Computed values

Li at the Cd position (Li_Cd) in orthorhombic Cd1 Cu2 S2 Sn1 Te2 [Fmm2, no. 42] was studied in HSE06, where its (0/−1) charge transition level above the VBM equals 0.03 eV and its (0/−1) charge transition level below the CBM equals 0.53 eV. C at the O position (C_O) in monoclinic Li5 O5 Ta1 [C2/m, no. 12] (2d position, fractional coordinates 0, 0.5, 0.5) was studied in r2SCAN with HSE06 band edges (remark: further charges may be stable), where its (+4/+2) charge transition level above the VBM equals 2.24 eV, its (+4/+2) charge transition level below the CBM equals 3.13 eV, its (+2/+1) charge transition level above the VBM equals 2.43 eV, its (+2/+1) charge transition level below the CBM equals 2.94 eV, its (+1/−1) charge transition level above the VBM equals 2.96 eV and its (+1/−1) charge transition level below the CBM equals 2.41 eV. Within HSE06, N at the O position complexed with Li in an interstitial position (N_O–Li_i) in wurtzite zinc oxide [P63mc, no. 186] is found to have a (+1/0) charge transition level above the VBM of 0.80 eV and a (+1/0) charge transition level below the CBM of 1.73 eV. Si at the P position (Si_P) in orthorhombic Ba2 In5 P5 [Pnma, no. 62] (Wyckoff site 4c, atomic coordinates 0.3, 0.25, 0.12) was studied in HSE06, where its (0/−1) charge transition level above the VBM equals 0.03 eV and its (0/−1) charge transition level below the CBM equals 0.83 eV. Within HSE06, F at the O position (F_O) in orthorhombic ordered Mg0.25Cd0.75O [Pmmm, no. 47] (1e Wyckoff site, (x, y, z) = (0, 0.5, 0)) (remark: further charges may be stable) is found to have a (+1/0) charge transition level above the VBM of 1.29 eV and a (+1/0) charge transition level below the CBM of 0.00 eV. P at the S position (P_S) in monoclinic K1 S5 Ta1 [P21/c, no. 14] (4e Wyckoff site, (x, y, z) = (0.45, 0.08, 0.05)) was studied in HSE06, where its (+1/0) charge transition level above the VBM equals 0.69 eV, its (+1/0) charge transition level below the CBM equals 1.74 eV, its (0/−1) charge transition level above the VBM equals 1.03 eV and its (0/−1) charge transition level below the CBM equals 1.39 eV. Interstitial H in AlF3 [Cmcm] was studied in HSE06, where its (+1/0) charge transition level above the VBM equals 7.00 eV, its (+1/0) charge transition level below the CBM equals 3.25 eV, its (0/−1) charge transition level above the VBM equals 7.44 eV and its (0/−1) charge transition level below the CBM equals 2.82 eV. A vacancy on the Y sublattice (V_Y) in cubic YPtSb (yttrium platinum antimonide) [F-43m, no. 216] was studied in r2SCAN with HSE06 band edges, where its (0/−1) charge transition level above the VBM equals 0.01 eV, its (0/−1) charge transition level below the CBM equals 0.78 eV, its (−1/−2) charge transition level above the VBM equals 0.05 eV, its (−1/−2) charge transition level below the CBM equals 0.74 eV, its (−2/−3) charge transition level above the VBM equals 0.11 eV and its (−2/−3) charge transition level below the CBM equals 0.68 eV. Within DD-RSH-CAM, a vacancy on the As sublattice (V_As) in rhombohedral As6 Ca8 Sr1 [R-3, no. 148] (remark: further charges may be stable) is found to have a (+2/+1) charge transition level above the VBM of 0.78 eV and a (+2/+1) charge transition level below the CBM of 1.55 eV. Mo at the vanadium position (Mo_V) in rhombohedral Cu3 S1 Te3 V1 [R3m, no. 160] was studied in r2SCAN with HSE06 band edges (remark: further charges may be stable), where its (+1/0) charge transition level above the VBM equals 0.56 eV and its (+1/0) charge transition level below the CBM equals 0.49 eV. A vacancy on the Na sublattice (V_Na) in elpasolite Cs2NaScF6 [Fm-3m, no. 225] was studied in r2SCAN with HSE06 band edges (remark: further charges may be stable), where its (0/−1) charge transition level above the VBM equals 2.16 eV and its (0/−1) charge transition level below the CBM equals 7.28 eV. Al at the Hf position complexed with Y at the Hf position (Al_Hf–Y_Hf) in ferroelectric orthorhombic hafnium oxide was studied in HSE06, where its (0/−2) charge transition level above the VBM equals 1.47 eV and its (0/−2) charge transition level below the CBM equals 4.61 eV. A vacancy on the C sublattice (V_C) in triclinic C12H12Br2CdN2O2 [P-1, no. 2] (Wyckoff position 2i (0.41, 0.83, 0.52)) was studied in DD-RSH-CAM (remark: further charges may be stable), where its (+1/0) charge transition level above the VBM equals 0.75 eV and its (+1/0) charge transition level below the CBM equals 3.97 eV. Within r2SCAN with HSE06 band edges, Li on Ca's site in CaF2 [Pnma] is found to have a (+1/0) charge transition level above the VBM of 0.59 eV, a (+1/0) charge transition level below the CBM of 9.43 eV, a (0/−1) charge transition level above the VBM of 1.23 eV and a (0/−1) charge transition level below the CBM of 8.79 eV. Within DD-RSH-CAM, Li at the Hg position (Li_Hg) in monoclinic Hg1 Mg2 Se3 [Cc, no. 9] (remark: further charges may be stable) is found to have a (+1/−1) charge transition level above the VBM of 0.55 eV and a (+1/−1) charge transition level below the CBM of 2.28 eV. Within r2SCAN, Li on Al's site next to O on N's site in wurtzite AlN [P63mc] is found to have a (+1/0) charge transition level above the VBM of 0.09 eV and a (0/−1) charge transition level above the VBM of 0.78 eV.